First-principles data

Experimentally, Lu2S3 (corundum, R-3c) has a band gap of 3.18 eV. r2SCAN+D3(BJ)-ATM+SOC gives lutetium sesquisulfide [R3̄] a theoretical electronic band gap of 2.51 eV.

DFT (r2SCAN) gives Ag3Zn2Al [P4/mmm] a theoretical electronic band gap of 0.00 eV.

hybrid DFT (HSE06) predicts that BaSc(BO3)2 [R-3] has a theoretical electronic band gap of 0.00 eV.

hybrid DFT (HSE06) predicts that Ce₅ThP₆ [C2/m] has a theoretical electronic band gap of 0.00 eV.

DFT (r2SCAN) predicts that Y₃Mg₃AgAu₂ [P6̄2m] has a theoretical electronic band gap of 0.00 eV.

hybrid DFT (HSE06) gives Ba₂LaAsO₆ [Fm3̄m] a theoretical electronic band gap of 5.65 eV.

hybrid DFT (HSE06) predicts that RuPd₂Si₄ [R3̄m] has a theoretical electronic band gap of 0.00 eV.

hybrid DFT (HSE06) predicts that Mn₁₂As₃PTe₆ [Cm] has a theoretical electronic band gap of 1.63 eV.

hybrid DFT (HSE06) gives Cs₂VW₃O₁₂ [R3̄m] a theoretical electronic band gap of 2.20 eV.

DFT (r2SCAN) gives YAlTeO₆ [P3̄1c] a theoretical electronic band gap of 4.48 eV.

hybrid DFT (HSE06) gives V3Fe [Pm-3n] a theoretical electronic band gap of 0.00 eV.

hybrid DFT (HSE06) predicts that Sr₂V₃O₈ [C2/m] has a theoretical electronic band gap of 2.64 eV.

hybrid DFT (HSE06) gives MgIr₂Sn₂ [P3̄m1] a theoretical electronic band gap of 0.00 eV.

HSEsol gives Ag₂AuIn [R3m] (on the lattice of Ag2ZnIn) a theoretical electronic band gap of 0.00 eV.

optB88-vdW gives TiZr₃Se₆Te₂ [P3m1] (at 4.5 GPa) a theoretical electronic band gap of 0.00 eV.

r2SCAN-L gives BaGeAs [P-6m2] a theoretical electronic band gap of 0.00 eV.

hybrid DFT (HSE06) gives Pd3Ni3GeSi5 [P4mm] (-2.4% uniaxial strain along [110]) a theoretical electronic band gap of 0.00 eV.

DFT (r2SCAN) gives In₃Bi₃Se₇S [R3m] (+2.25% biaxial strain in the (11-20) plane, other dimensions held) a theoretical electronic band gap of 0.00 eV.

M06-SX gives Y4N2STeSe [P-1] (P-1 order with 60% unlike pairs) a theoretical electronic band gap of 2.36 eV.

hybrid DFT (HSE06) gives Cs₂KYbBr₆ [Fm3̄m] a theoretical electronic band gap of 2.83 eV.

Experimentally, GaN (P63mc) has a band gap of 3.4 eV (2H). hybrid DFT (HSE06) gives gallium mononitride a theoretical electronic band gap of 3.25 eV.

hybrid DFT (HSE06) predicts that a slab cut parallel to the (112̄0) plane of Sc₂SnN (about 10 Å thick (on the ordered crystal's own axes)) has a theoretical electronic band gap of 0.00 eV.

DFT-PBEsol gives InGa₆N₄As₃ [R3m] (-1% biaxial strain in the (0001) plane) a theoretical electronic band gap of 0.00 eV.

hybrid DFT (HSE06) predicts that Be2B2O5 [P21] has a theoretical electronic band gap of 10.02 eV.